DFT results

compound	space group	method	remark	result
B1 zinc monoxide	-	r2SCAN meta-GGA	-	volume of the conventional unit cell 77.72 Å³; number of atoms in the cell 8
Heusler InZrPd2	-	PET-MAD (a learned potential that was trained on r2SCAN), at its own relaxed structure and not DFT's	-	volume of the conventional unit cell 285.3 Å³; number of formula units Z 4; volume per atom 17.83 Å³
PbZnSeTe	P3m1	rVV10	-	volume of the conventional unit cell (Z = 2) 260.8 Å³
Al2InVBa2S8	#111	DFT (PBEsol)	-	volume of the conventional unit cell (14 atoms) 362.5 Å³
delafossite silver gallate	#166	PET-MAD-S 1.6 (machine-learned potential)	-	volume of the conventional unit cell (hexagonal axes) 143.7 Å³; number of formula units Z 3
HfTiMnCo	P4mm	DFT (PBEsol)	-	volume of the conventional unit cell 55.28 Å³; number of formula units Z 1; volume per atom 13.82 Å³
Mo3FeV4	#69	r2SCAN meta-GGA	-	volume of the conventional unit cell (Z = 4) 438.0 Å³
silver monoiodide	#216	r2SCAN+rVV10	-	volume of the conventional unit cell (Z = 4) 276.9 Å³
UAgP2	I4/mmm	DFT (PBEsol)	-	volume of the conventional unit cell (16 atoms) 276.5 Å³
Pd2Ge	Pnma	PET-OMat-S (machine-learned potential)	-	volume of the conventional unit cell (Z = 4) 186.0 Å³
Y5Sr2As5	#139	r2SCAN+rVV10	-	volume of the conventional unit cell (24 atoms) 703.4 Å³
WFe2AuN	P4/mmm	LAK	not the ground state	volume of the conventional unit cell 66.40 Å³; number of atoms in the cell 5